Task: estimate the r2SCAN+U result for Ta2CrCa2O8 (#2).
Answer: electron effective mass along a direction 2° from [100] 6.5 mₑ, electron effective mass at 19° from [01−1] 16 mₑ and electron effective mass at 5° from [011] 35 mₑ

Q: What does r2SCAN+U give for Li2UMoO6 (P1)?
A: The electron effective mass at 16° from [1−1−1] is 34 mₑ.

Q: What does r2SCAN+rVV10 give for Sc2SeSBr2 (#25)?
A: The electron effective mass along the b axis is 1.1 mₑ, the electron effective mass along [100] is 1.4 mₑ and the conduction-band effective mass along c is 2.6 mₑ.

Task: estimate the r2SCAN+U result for Cr3Fe2O12 (#2).
Answer: electron effective mass along a direction 5° from [100] 11 mₑ, effective electron mass at 8° to the ab-plane normal 22 mₑ and electron effective mass me* (14° off the b-axis) 46 mₑ

Q: What does r2SCAN+rVV10 give for KNaCeSe3 (P21/m)?
A: The electron effective mass along the b axis is 22 mₑ.

Task: estimate the r2SCAN+U result for CrF3 (#127).
Answer: in-plane (ab) electron effective mass 1.3 mₑ and conduction-band effective mass along c 1.4 mₑ

Q: What does r2SCAN+rVV10 give for CsBePaS4 (P21/m)?
A: The electron effective mass along [100] is 5.0 mₑ and the electron effective mass along the b axis is 8.7 mₑ.

Q: What does r²SCAN give for NpY2Li3S6 (#12)?
A: The effective electron mass at 3° to the ab-plane normal is 0.60 mₑ and the electron mass transverse to that direction is 0.46 mₑ.

Q: What does r²SCAN give for CdGa2SeS3 (P1)?
A: The electron effective mass at 21° from [1−10] is 0.21 mₑ, the electron effective mass at 21° from [01−1] is 0.22 mₑ and the effective electron mass at 12° to the ab-plane normal is 0.27 mₑ.

Task: estimate the r2SCAN+U result for VBaOF4 (#43).
Answer: electron effective mass along the b axis 19 mₑ, conduction-band effective mass along c 25 mₑ and electron effective mass along [100] 25 mₑ

Task: estimate the r²SCAN result for CsCmNb2O7 (#26).
Answer: conduction-band effective mass along c 0.61 mₑ and electron effective mass along the b axis 0.79 mₑ

Q: What does r²SCAN give for Li2ThGeSe4 (P2/m)?
A: The electron effective mass at 2° from [101] is 0.52 mₑ, the electron effective mass along the b axis is 0.68 mₑ and the effective mass of electrons in the [10−1] direction is 5.2 mₑ.

Q: What does r2SCAN+rVV10 give for Nb3SBr3Cl4 (#156)?
A: The in-plane (ab) electron effective mass is 6.9 mₑ and the conduction-band effective mass along c is 1.5 mₑ.

Q: What does r2SCAN+rVV10 give for KBa2AsO (P4/mmm)?
A: The in-plane (ab) electron effective mass is 0.49 mₑ and the conduction-band effective mass along c is 0.13 mₑ.

Q: What does r²SCAN give for LaGeBO5 (#144)?
A: The in-plane (ab) electron effective mass is 0.67 mₑ and the conduction-band effective mass along c is 0.72 mₑ.

Q: What does r²SCAN give for AgMoO6As (#19)?
A: The electron effective mass along [100] is 1.2 mₑ, the conduction-band effective mass along c is 2.7 mₑ and the electron effective mass along the b axis is 4.1 mₑ.

Q: What does r2SCAN+rVV10 give for ErTmAg2S4 (P2/m)?
A: The electron effective mass along [100] is 0.83 mₑ, the electron effective mass along the b axis is 0.83 mₑ and the me* (⊥ ab) is 4.1 mₑ.

Task: estimate the r2SCAN+rVV10 result for C15H11Cl2N3O2S (#2).
Answer: electron effective mass along a direction 23° from [100] 5.8 mₑ, effective electron mass at 21° to the ab-plane normal 16 mₑ and electron effective mass me* (4° off the b-axis) 50 mₑ

Task: estimate the r2SCAN+U result for Tl2WCl2F4 (C2/m).
Answer: electron effective mass along the b axis 5.6 mₑ

Task: estimate the r²SCAN result for InAgNa2F6 (#146).
Answer: in-plane (ab) electron effective mass 0.55 mₑ and conduction-band effective mass along c 0.54 mₑ

Task: estimate the r²SCAN result for Bi2O3 (#186).
Answer: in-plane (ab) electron effective mass 0.41 mₑ and conduction-band effective mass along c 0.52 mₑ

Task: estimate the r²SCAN result for Zn3Cs4F10 (#64).
Answer: conduction-band effective mass along c 0.47 mₑ, electron effective mass along [100] 0.49 mₑ and electron effective mass along the b axis 0.49 mₑ

Q: What does r2SCAN+rVV10 give for NbOI3 (#5)?
A: The effective electron mass at 8° to the ab-plane normal is 2.3 mₑ, the electron effective mass along the b axis is 7.3 mₑ and the electron effective mass along a direction 8° from [100] is 16 mₑ.

Q: What does r²SCAN give for InSrIO6 (#163)?
A: The in-plane (ab) electron effective mass is 0.47 mₑ and the conduction-band effective mass along c is 0.60 mₑ.